Q: What does r2SCAN and r2SCAN+rVV10 give for As4Cd2SiSn (I-4, #82)?
A: The electronic permittivity is 12.6, the ionic permittivity is 2.64, the refractive index is 3.55, the birefringence is 0.045, the reflectance below the gap is 0.314 and the electronic polarisability is 39.1 Å³ per formula unit.

Q: What does DFT-HSE06 give for BaLa2O14Te5 (C2/c, #15)?
A: The electronic permittivity is 3.84, the refractive index is 1.96, the birefringence is 0.113, the reflectance below the gap is 0.105 and the electronic polarisability is 42.6 Å³ per formula unit.

Task: estimate the DFT-HSE06 result for FNbO7Ta2 (Cmmm, #65).
Answer: electronic permittivity 4.95, refractive index 2.23, birefringence 0.419, reflectance below the gap 0.144 and electronic polarisability 18.0 Å³ per formula unit

Task: estimate the DFT-HSE06 result for Ca3O7Zr2 (Cmcm, #63).
Answer: electronic permittivity 3.76, refractive index 1.94, birefringence 0.027, reflectance below the gap 0.102 and electronic polarisability 18.7 Å³ per formula unit

Q: What does DFT-HSE06 give for Cs2NaAu3(CN)6 (P63/mmc)?
A: The electronic permittivity is 2.92, the refractive index is 1.71, the birefringence is 0.099, the reflectance below the gap is 0.069 and the electronic polarisability is 36.1 Å³ per formula unit.

Q: What does DFT-r2SCAN give for Bi2TiO5 (Pnma) (remark: has imaginary modes)?
A: The electronic permittivity is 5.32, the ionic permittivity is 32.6, the refractive index is 2.31, the birefringence is 0.166, the reflectance below the gap is 0.156 and the electronic polarisability is 17.2 Å³ per formula unit.

Task: estimate the DFT-HSE06 result for Ca3SSe2 (P-3m1, #164).
Answer: electronic permittivity 4.83, refractive index 2.20, birefringence 0.005, reflectance below the gap 0.140 and electronic polarisability 19.9 Å³ per formula unit

Q: What does r2SCAN+U and HSE06 give for Ca2MnO6Ti (I4/m, #87) (remark: has imaginary modes)?
A: The electronic permittivity is 5.71, the refractive index is 2.39, the birefringence is 0.012, the reflectance below the gap is 0.168, the electronic polarisability is 15.7 Å³ per formula unit and the highest polar longitudinal frequency is 835 cm-1.

Task: estimate the DFT-HSE06 result for GeSe3Si (C2/m, #12).
Answer: electronic permittivity 7.14, refractive index 2.67, birefringence 0.339, reflectance below the gap 0.207 and electronic polarisability 20.2 Å³ per formula unit

Task: estimate the DFT-HSE06 result for CMnO7S (P2_1/m, #11).
Answer: electronic permittivity 3.32, refractive index 1.82, birefringence 0.260, reflectance below the gap 0.085 and electronic polarisability 12.3 Å³ per formula unit

Task: estimate the DFT-HSE06 result for chalcopyrite BeGeN2.
Answer: electronic permittivity 4.79, refractive index 2.19, birefringence 0.017, reflectance below the gap 0.139 and electronic polarisability 4.90 Å³ per formula unit

Task: estimate the DFT-r2SCAN result for InLaO4Sr (Pca2_1, #29).
Answer: electronic permittivity 4.03, ionic permittivity 13.8, refractive index 2.01, birefringence 0.004, reflectance below the gap 0.112 and electronic polarisability 13.1 Å³ per formula unit

Task: estimate the DFT-r2SCAN result for BaO6TaV (P3, #143).
Answer: electronic permittivity 4.22, ionic permittivity 14.7, refractive index 2.05, birefringence 0.359, reflectance below the gap 0.119 and electronic polarisability 16.5 Å³ per formula unit

Task: estimate the DFT-HSE06 result for BaCuFeO5Y (P4mm, #99).
Answer: electronic permittivity 4.72, refractive index 2.17, birefringence 0.146, reflectance below the gap 0.137 and electronic polarisability 15.3 Å³ per formula unit

Task: estimate the DFT-HSE06 result for Al2Co3O12Si3 garnet.
Answer: electronic permittivity 3.39, refractive index 1.84, birefringence 0.000, reflectance below the gap 0.088 and electronic polarisability 19.9 Å³ per formula unit

Q: What does r2SCAN+U and HSE06 give for BaMoF6 (P-1)?
A: The electronic permittivity is 2.48, the ionic permittivity is 6.61, the refractive index is 1.57, the birefringence is 0.053, the reflectance below the gap is 0.050 and the electronic polarisability is 9.17 Å³ per formula unit.

Q: What does DFT-HSE06 give for SrCaAg2As2 (P-3m1)?
A: The electronic permittivity is 12.7, the refractive index is 3.57, the birefringence is 0.761, the reflectance below the gap is 0.316 and the electronic polarisability is 26.9 Å³ per formula unit.

Task: estimate the DFT-r2SCAN result for BaGa2Si2O8 (C2/c) (on the r2SCAN+D4 structure).
Answer: electronic permittivity 2.71

Q: What does DFT-HSE06 give for As2CuK5 (P6_3/mmc, #194)?
A: The electronic permittivity is 5.24, the refractive index is 2.29, the birefringence is 0.350, the reflectance below the gap is 0.154 and the electronic polarisability is 36.5 Å³ per formula unit.